Compound & Space group & Method & Width of the hyperbolic energy window [eV] & C* & Lightness L* & CIELAB red–green component & b* color value (+ yellow, − blue) & Lowest plasma energy ħω_p over all polarisations [eV] \\
\hline
MgPtAl₂ & Cmcm & r²SCAN & 0.00 & 10 & 79 & 7 & 7 & 4.38 \\
LiGe & P2/m & r²SCAN & 0.00 & 3 & 85 & 0.00 & -3 & 3.88 \\
Li₂AuSb & F4̄3m & r²SCAN & 0.00 & 0.00 & 70 & 0.00 & 0.00 & 1.58 \\
Ta₂WB₆ & P6/mmm & r²SCAN & 0.00 & 2 & 89 & -2 & 1 & 6.86 \\